DFT results

r²SCAN+D3(BJ)-ATM predicts that W3S5Se (space group Cm) has a cell volume (18 atoms) of 336.3 Å³ and a volume per atom of 18.68 Å³.
SevenNet-0 (machine-learned potential) gives C8 Pb1 Si7 (space group P3m1) a unit cell volume (Z = 1) of 181.5 Å³.
optB86b-vdW predicts that Al2 Ru1 (space group Fddd) has a volume of the unit cell (Z = 8) of 333.2 Å³ and a volume per atom of 13.88 Å³.
HSE06 gives Al1 O6 Y3 (space group Cmc21) a unit cell volume of 519.6 Å³ and a number of atoms in the cell of 40.
r²SCAN predicts that La1 P1 S1 (space group Pnma) has a conventional cell volume (Z = 4) of 275.4 Å³.
HSE06+D3 gives Ca1 Lu2 Se4 (space group R-3m) a volume of the unit cell (hexagonal axes) of 533.0 Å³ and a number of formula units Z of 3.
r²SCAN gives SrZnAsF (space group P4/nmm) a cell volume V (8 atoms) of 153.3 Å³.
MACE-MPA-0 (machine-learned potential) gives Ge1 Mo1 Ru1 (space group P-6m2) a conventional cell volume of 44.16 Å³, a number of atoms in the cell of 3 and a volume per atom of 14.72 Å³.
PBEsol predicts that MoW2NbC4 (space group Pmm2) has a unit cell volume (8 atoms) of 84.09 Å³.
PBE gives B2 C2 Ce1 (space group P4/mbm) a volume of the conventional unit cell (Z = 2) of 108.9 Å³.
r²SCAN predicts that P4 Ru6 Ti1 (space group P-6m2) has a cell volume V of 147.8 Å³, a number of formula units Z of 1 and a volume per atom of 13.44 Å³.
PBEsol gives Ni1 Pd2 Ru1 Si4 (space group Pm) a cell volume of 107.9 Å³ and a number of atoms in the cell of 8.
r²SCAN gives O4 Sn1 V1 (space group I41md) a cell volume of 262.8 Å³ and a number of atoms in the cell of 24.
r²SCAN predicts that Au6 Hf1 Y1 (space group Pmm2) has a cell volume of 150.8 Å³ and a number of formula units Z of 1.
HSE06 gives MnReIr10 (space group C2/m) a unit-cell volume of 336.9 Å³ and a number of atoms in the cell of 24.
r²SCAN predicts that CoNiSi2 (space group Pmc21) has a unit cell volume (Z = 2) of 93.28 Å³.